## monoclinic Bi₁₂MnO₂₀ (C2)
r²SCAN+U results
magnetisation: 0.066 T